r2SCAN+rVV10 gives Zn2GeSiSb4 in I-4 a unit cell volume (16 atoms) of 441.3 Å³.